First-principles data

Task: estimate the DFT-r2SCAN result for Hf3Cu4Sn4 [I-42m].
Answer: energy above hull 4 meV/atom, cohesive energy 4.57 eV/atom, states at Fermi level 0.04 per eV per atom, unenhanced Sommerfeld coefficient 0.9 mJ/(mol K²), density 9.18 g/cm³ and formation energy with spin-orbit coupling -0.234 eV/atom